PBEsol run on RbHTeO3 in P1 finished: total spin moment per formula unit = 0.00 μB
r2SCAN+rVV10 run on Gd6BCl12 in R-3 finished: total spin moment per formula unit = 43.00 μB
r²SCAN run on orthorhombic Co5 Sc2 Zn5 in Pmmm finished: total spin moment per formula unit = 6.56 μB
r²SCAN run on Fe8Co2Ga in C2/m finished: total spin moment per formula unit = 24.92 μB